First-principles data

Q: What does r2SCAN+rVV10 give for hexagonal Cr2AlC(0001) on top of fcc Au(111)?
A: The interfacial work of separation is 4.08 J/m², the minimum distance across the interface d_min is 2.76 angstrom and the work function difference (Cr2AlC minus Au) is -0.632 eV.

Task: estimate the r2SCAN+SOC result for C13H8AuN3S2 (space group C2).
Answer: energy separation of the spin-split valence bands 8 meV and conduction-band spin splitting Δc 1 meV

Q: What does r²SCAN give for Au6Ba2In3Tl3 (space group Pm, No. 6) (remark: doubtful: the differences between the cells may be largely numerical noise or rounding)?
A: The Voigt–Reuss–Hill shear modulus is 21.38 GPa and the modulus of elasticity (Hill average) is 57.04 GPa.

Q: What does r2SCAN+U give for Mn3(SeO3)3·H2O (space group P-1, No. 2)?
A: The electron effective mass at 15° from the a axis is 5.4 m_e, the effective electron mass at 8° to the [01−1] direction is 36 m_e and the effective electron mass at 13° to the [1−1−1] direction is 37 m_e.

Q: What does r2SCAN+rVV10 with HSE06 band edges give for P63/mmc LiNbO2(0001) on Pnnm FeP2(001)?
A: The ΔEv (LiNbO2 relative to FeP2) is 1.14 eV and the ΔEc (LiNbO2 relative to FeP2) is 1.88 eV.

Q: What does HSE give for C15 Co2Nb (remark: without LO-TO splitting)?
A: The highest-frequency Γ mode without LO–TO splitting is 386 cm-1.

Q: What does r2SCAN+rVV10 give for Cl4H2RbTl (space group I422, No. 97)?
A: The me* (∥ ab) is 0.65 m_e and the electron m* (∥ c) is 0.59 m_e.

Task: estimate the r2SCAN+rVV10 result for amorphous Al2O3-TiO2 (36.1 mol% TiO2, balance Al2O3) (remark: a learned potential made the glass).
Answer: minimum thermal conductivity κ_min at 300 K from the Cahill model 1.4 W/m-K, glass-limit thermal conductivity from Cahill's formula for T ≫ ΘD 1.8 W/m-K, compressional wave velocity 7.65 km s⁻¹ and transverse sound speed cT 4.09 km s⁻¹

Q: What does r2SCAN+rVV10 give for γ′-Cu3Al(100) on top of tetragonal ScVO4(101)?
A: The minimum distance across the interface d_min is 1.89 angstrom and the interface dipole Δ is 1.21 eV.

Q: What does DFT-LDA give for a Ga_Al center in Al2NSc6 (space group Fm-3m, No. 225) (1 out of 8) (remark: doubtful: it includes the strain energy of another functional's geometry)?
A: The ΔE_sub is -0.4 eV.

Task: estimate the r²SCAN result for ζ-Mn2N (space group Pbcn) (at 300 K) (remark: These force constants put the top of the spectrum at 523 cm⁻¹, where frozen waves give 577, so the fit is doubtful; metallic, and in good metals electrons carry most of the heat; the lattice part leaves out scattering by electrons, so may be too high).
Answer: κL,a 12 W/m-K, b-direction phonon thermal conductivity kph 10 W/m-K and κL along c 12 W/m-K

Task: estimate the r²SCAN result for Cu14MgNi (space group Amm2, No. 38).
Answer: Ni 3d partial density of states at the Fermi level per eV per Ni atom 0.51 and Cu 3d partial density of states at the Fermi level per eV per Cu atom 0.090